Simulation summary

When ZrNb3(PO4)6 (R3) is calculated with DFT (r2SCAN), the electron effective mass mn* (density of states) is 5.9 m0, the effective DOS Nc (T = 300 K) is 3.6e+20 cm⁻³, the E(next same-spin CB) − E(lowest CB) is 0.02 eV, the energy of the opposite-spin conduction band minimum above the CBM is 0.14 eV, the hole effective mass is 11 m0 and the hole DOS mass mdh is 7.8 m0.